Simulation summary

Q: What does DFT (r2SCAN) give for tetragonal PbO (space group No. 129)?
A: The magnetization M is 0.00 μB/atom.